DFT results

rhombohedral Hf3TaC4 in R-3m, no. 166, (01-12)-oriented surface, terminated by half a plane of Hf, with 2 C beneath | r2SCAN | outer atoms move out from slab middle (Hf) -0.14 Å
tetragonal Mo3Si4 in I4/mmm, no. 139, (101)-oriented surface, Si-terminated, with Mo, Si, Mo, Si and Mo beneath | r2SCAN | outer atoms move out from slab middle (Si) -0.16 Å
monoclinic CsSbS2 in P21/c, no. 14, (100)-oriented surface, Sb-terminated, with S beneath | r2SCAN+rVV10 | outer atoms move out from slab middle (Sb) 0.00 Å
scheelite-type lithium scandium tetrafluoride, (112)-oriented surface, F-terminated, with F and F beneath | r2SCAN | outer atoms move out from slab middle (F) -1.15 Å